DFT results

According to r2SCAN+rVV10, P212121 GeF2(011) with a P-6m2 WN(10-10) overlayer has a shortest distance across of 2.78 Å and an interface dipole of -0.20 eV.
According to DFT (r2SCAN), Y4Zn2InAl in R-3m has a colour CIELAB (L*) of 79, a colour CIELAB (a*) of 0.00, a colour CIELAB (b*) of 0.00 and a colour CIELAB (C*) of 0.00.
At the r2SCAN+rVV10 level, Fm-3m Ni(111) with a P-3m1 Sb2Te(0001) overlayer shows a work of separation of 1.83 J/m², a shortest distance across of 2.56 Å and a contact potential of -0.823 eV.
At the hybrid DFT (HSE06) level, NaMo(SO4)2 in P-3 shows a theoretical band gap of 3.96 eV.